Simulation summary

CdZn4S5 [R3m] / BLYP / unit cell volume (hexagonal axes, 30 atoms): 683.3 Å³ / volume per atom: 22.78 Å³
ordered Mg0.5Zn0.5O [#156] / PET-OMat-S (machine-learned potential) / unit cell volume (8 atoms): 98.54 Å³ / volume per atom: 12.32 Å³
La2AlO2 [#139] / HSEsol+SOC / unit cell volume (Z = 2): 231.5 Å³ / volume per atom: 23.15 Å³
ZrIr2Pd [#123] / GGA-PBEsol / unit cell volume: 61.25 Å³ / number of formula units Z: 1
C4H7BrINTe2 [#9] / PET-OMat-S (machine-learned potential) / unit cell volume: 1178 Å³ / number of formula units Z: 4
Ga3AlP4 [Amm2] / GFN1-xTB (tight binding) / unit cell volume (16 atoms): 355.4 Å³
rock-salt CdTe [Fm-3m] / r²SCAN / unit cell volume: 225.3 Å³ / number of atoms in the cell: 8
InSnBi [#62] / GGA-PBEsol / unit cell volume (12 atoms): 343.8 Å³